DFT results

formula; symmetry; case; functional; remark; result
LaTaN2; No. 62; -; r²SCAN; -; "main component Vzz of the EFG tensor at La -10.8 ×10²¹ V/m²; lanthanum electric field gradient (EFG) asymmetry parameter 0.14; magnitude of CQ(La) 53.7 MHz; highest La NQR frequency 11.5 MHz; main component Vzz of the EFG tensor at Ta 16.1 ×10²¹ V/m²; tantalum electric field gradient (EFG) asymmetry parameter 0.08"
2H-CuInO2; No. 194; Va_{Cu}, in the growth environment that most promotes this defect; r²SCAN with HSE06 band edges; -; defect formation enthalpy with the Fermi energy at midgap 1.29 eV
TiPtGa; Cm; -; r²SCAN; -; "Bader volume averaged over Ti sites 10.5 Å^3; Bader volume averaged over Pt sites 24.9 Å^3; Bader volume averaged over Ga sites 15.7 Å^3"
Tl2PdSe2; Pbam; -; r²SCAN + SOC; The undoped crystal's own electrons and holes change the coefficient by 10 μV/K or more up to 10²⁰ per cm³ at 300 K, up to 10²⁰ at 600 K and up to 10²¹ at 900 K, and the second set's often at heavier doping and lower temperature too. Those values, of which some even have their sign reversed, hang on the overlap, and on giving electrons and holes the same relaxation time. r2SCAN can close a real gap. HSE06 gives these bands a gap of 0.11 eV; "thermopower S (undoped, c direction, 300 K) -79 μV/K; thermopower S (undoped, c direction, 600 K) -106 μV/K; thermopower S (undoped, c direction, 900 K) -94 μV/K"
YScSi; I4/mmm; -; r²SCAN; -; "saturation magnetic polarisation Js 0.14 T; Fermi-level spin polarization 44 %"
Ca2Cu2Ag; C2/c; neutral Ag vacancy, Ag-rich; r²SCAN; ends as Cu on Ag's site beside a vacancy of Cu; "ΔEf without atomic relaxation 1.51 eV; ΔM_net 0.0 μB"
YScO3(001) [Pnma]/Co3O4(110) [Fd-3m] stack; -; -; r²SCAN+rVV10 with HSE06 band edges; -; "valence band lineup (YScO3 measured from Co3O4) -1.00 eV; conduction band lineup (YScO3 measured from Co3O4) 2.11 eV"
CuInZrS3; No. 11; -; r²SCAN; -; "rms displacement of Cu along the a axis at 298 K 0.135 Å; b-axis RMS displacement of Cu at 298 K 0.109 Å; u_rms of Cu along c at 298 K 0.123 Å; rms displacement of In along the a axis at 298 K 0.203 Å; b-axis RMS displacement of In at 298 K 0.196 Å; u_rms of In along c at 298 K 0.244 Å"
BaSiH6; No. 166; -; r²SCAN; -; "main component Vzz of the EFG tensor at H 0.99 ×10²¹ V/m²; hydrogen electric field gradient (EFG) asymmetry parameter 0.26; magnitude of CQ(H) 0.069 MHz; highest H NQR frequency 0.056 MHz"
LaCo2Al9; No. 191; -; r²SCAN; -; ρλ along the worst axis 47.4 ×10⁻¹⁶ Ω m²
CaBi2O4; C2/m; Ca on Bi's site, in the growth that favours it most; r²SCAN with HSE06 band edges; -; formation energy in the -1 charge state with the Fermi level at the valence band maximum 2.30 eV
Ce2PI2; No. 164; -; r²SCAN+rVV10; -; DOS at the Fermi level (SOC included) 0.46 per eV per atom